Simulation summary

derived from HSE06, and from the study of self-trapping (r2SCAN, with the carrier's self-interaction removed), with any spin-orbit correction predicts that orthorhombic KTaMoO6 (space group No. 62) has a theoretical band gap, with any spin-orbit shift, less the depth of the self-trapped electron's level of 1.92 eV.